| crystal | space group | theory | unit cell volume (hexagonal axes) [Å³] | number of formula units Z |
|---|---|---|---|---|
| CaAuZn2 | R3m | r2SCAN+SOC | 254.8 | 3 |